Simulation summary

Calculations on orthorhombic Fe<sub>5</sub>Si in Cmmm with r²SCAN yield a magnetic moment of 12.59 μB/formula unit.
With HSE, we obtain for TlGaO3 in C2/m a magnetic moment of 0.00 μB/formula unit.
Calculations on rhombohedral Na<sub>3</sub>LiFeH<sub>6</sub> in R-3c with r²SCAN+rVV10 yield a magnetic moment of 0.00 μB/formula unit.
With vdW-DF2, we obtain for triclinic Cu<sub>3</sub>Nb<sub>2</sub>O<sub>8</sub> in P-1 (remark: not the ground state) a magnetic moment of 1.77 μB/formula unit.
With r²SCAN, we obtain for FeTeO3F in P21/c (remark: not the ground state) a magnetic moment of 5.00 μB/formula unit.
With r²SCAN+rVV10, we obtain for monoclinic HgBrCl in P2<sub>1</sub>/c a magnetic moment of 0.00 μB/formula unit.
With r²SCAN, we obtain for monoclinic K<sub>3</sub>SrTlSn<sub>3</sub> in Cc a magnetic moment of 0.00 μB/formula unit.
With r²SCAN, we obtain for Mn12Ge5 in C2/m a magnetic moment of 0.00 μB/formula unit.
Calculations on cubic Ru<sub>11</sub>Si<sub>5</sub> in Pm-3m with r²SCAN (remark: another spin order may be lower) yield a magnetic moment of 4.64 μB/formula unit.
Calculations on monoclinic Bi<sub>4</sub>Te<sub>5</sub>S in Cm with rev-vdW-DF2 yield a magnetic moment of 0.00 μB/formula unit.
With r²SCAN, we obtain for tetragonal Na<sub>2</sub>BaBiH in P4/mmm a magnetic moment of 0.00 μB/formula unit.
With r²SCAN, we obtain for orthorhombic Hf<sub>2</sub>GeSi<sub>3</sub> in Amm2 a magnetic moment of 0.00 μB/formula unit.